r²SCAN+rVV10 run on SrSn2Te4 [#63], Sn-119 Moessbauer spectrometry finished: Sn isomer shift relative to CaSnO3 or SnO2 = 3.14 mm/s, QS(Sn) = 1.05 mm/s, principal EFG component V_zz at the Sn site = -12.6 ×10²¹ V/m², asymmetry parameter η of the Sn EFG tensor = 0.03
r2SCAN meta-GGA run on Y3IrAl3Sn2 [P-62m], 119Sn Mössbauer spectrum finished: Sn isomer shift relative to CaSnO3 or SnO2 = 1.76 mm/s, QS(Sn) = 1.24 mm/s, principal EFG component V_zz at the Sn site = -14.9 ×10²¹ V/m², asymmetry parameter η of the Sn EFG tensor = 0.00
r2SCAN meta-GGA run on AuIn8Sn2 [#12], Sn-119 Moessbauer spectrometry finished: Sn isomer shift relative to CaSnO3 or SnO2 = 2.57 mm/s, QS(Sn) = 0.45 mm/s, principal EFG component V_zz at the Sn site = -5.12 ×10²¹ V/m², asymmetry parameter η of the Sn EFG tensor = 0.65
r2SCAN meta-GGA run on ZrSnSi2O7 [#5], Sn-119 Moessbauer spectrometry finished: Sn isomer shift relative to CaSnO3 or SnO2 = 4.23 mm/s, QS(Sn) = -1.30 mm/s, principal EFG component V_zz at the Sn site = 14.8 ×10²¹ V/m², asymmetry parameter η of the Sn EFG tensor = 0.62